Formula & Symmetry & Theory & Remark & Result \\
\hline
VReO6 & C2 & r2SCAN+rVV10 & - & magnetic moment 0.00 μB/formula unit \\
tetragonal dimanganese antimonide & P4/nmm & r2SCAN & the magnetic order is undecided & magnetic moment 0.88 μB/formula unit \\
GaBeAsTe & Pmn2$_{1}$ & r2SCAN & - & total magnetic moment 0.00 μB/formula unit \\
V$_{3}$CsTeSe$_{2}$ & P2$_{1}$/m & r2SCAN+D4 & - & total spin moment 2.2 μB/formula unit \\
YInO3 & Pnma & r2SCAN & - & net moment 0.00 μB/formula unit \\
FeNbB & P$\bar{6}$2m & PBE & - & magnetic moment 0.21 μB per formula unit \\
Fe3N2 & I4/mmm & WC & not the ground state & net magnetic moment 0.00 μB per formula unit \\
UAgBr$_{5}$ & C2/c & r2SCAN+rVV10 & - & magnetic moment 2.00 μB per formula unit \\